With PBEsol with the coupling to phonons, we obtain for ZrNbCN (P4/nmm) a Sommerfeld coefficient γ of 7.16 mJ/(mol K²).